At the r²SCAN+rVV10 level, Sr2SnSe5 in P21212 shows an energy spacing of the two uppermost valence bands of 0.00 eV.

At the mTASK level, HgCd3S3Te in R3m shows a hole eff. mass (directional harmonic avg.) of 0.277 m_0.

At the r²SCAN+D3(BJ) level, CdGeRb2Se4 in I-42m shows a static dielectric constant of 7.9.

At the r²SCAN+rVV10 level, the Cr3C2(001)/SnO2(100) interface (remark: this method failed a lab check: work of separation) shows a work per unit area to separate the interface into two free surfaces of 3.16 J m-2.

According to r2SCAN, RbKPb2As2 in P3m1 has a V/N of 34.5 Å³/atom.

At the r2SCAN level, Ga2MoO6 in P42/mnm shows a strongest infrared line wavenumber of 268 cm⁻¹, an integrated IR intensity (strongest peak) of 4477 km/mol, a combined IR intensity of all vibrational modes of 14302 km/mol and a largest ω_LO among the polar modes of 786 cm⁻¹.

According to r2SCAN, Mg2N4SiSn in I-42m (at 10 GPa) has a relative volume change of -5.247 %.

At the r2SCAN level, Ga2HfNi9 in P4/mmm shows a 5d-projected electron count per Hf site in the occupied bands of 3.3, a hafnium 5d band centre (filled states only, Fermi level at zero) of -3.20 eV, a 3d-projected electron count per Ni site in the occupied bands of 8.8, a nickel 3d band centre (filled states only, Fermi level at zero) of -1.97 eV, a 4s-projected electron count per Ga site in the occupied bands of 1.3 and a gallium 4s band centre (filled states only, Fermi level at zero) of -7.43 eV.

At the PBEsol level, MgN2Zr in R-3m shows an orientationally averaged refractive index in the long-wavelength limit of 2.971 and an optical anisotropy Δn (n_e − n_o) of -0.463.

According to r2SCAN, Nb2Pd3S8 in Pbam has a C44 of 13.2 GPa, a C55 of 16.7 GPa and a C66 of 31.7 GPa.

According to r2SCAN, CaF6Ge in R-3 has a Ca-projected mean phonon frequency of 229 cm⁻¹, a Ge-projected mean phonon frequency of 315 cm⁻¹ and a F-projected mean phonon frequency of 320 cm⁻¹.

At the r²SCAN+rVV10 level, Bi2CuS6U in R3 shows a mean atoms-in-molecules (AIM) basin volume for Bi of 22.6 Å3, a mean atoms-in-molecules (AIM) basin volume for Cu of 15.9 Å3, a mean atoms-in-molecules (AIM) basin volume for U of 18.3 Å3 and a mean atoms-in-molecules (AIM) basin volume for S of 28.2 Å3.

At the r2SCAN level, Ba3In2O9Te in Immm shows a compression modulus of 134 GPa.

At the r2SCAN level, Cu2Mg2Sc3 in Cmmm shows a width of the photon-energy range with hyperbolic dispersion of 0.00 eV and an average interband dielectric loss factor ε″ over the 800–2500 nm band of 39.

According to r2SCAN, NPdZr2 in Cmcm has a shear modulus G of 62.1 GPa, an elastic modulus (E) of 167 GPa, a lateral contraction ratio ν of 0.35, a theoretical density of 8.13 g cm⁻³, a bulk modulus B of 183 GPa and a universal anisotropy factor A_U of 0.47.

At the r2SCAN level, the (100) surface plane of B6Co21Ge2 in Fm-3m shows an E_surf of 2.30 J m-2.